DFT results

r2SCAN with HSE06 band edges run on Bi₁₀Mo₃O₂₄ (C2, #5), point defect V_Mo, site 4c at 0.13 0.96 0.93, in the growth that favours it most (remark: further charges may be stable; From another starting structure this defect rearranged the whole cell, so a lower form exists, its energies are upper limits, and its levels may be wrong) finished: formation energy with Fermi level at valence band top (charge -6) = 16.26 eV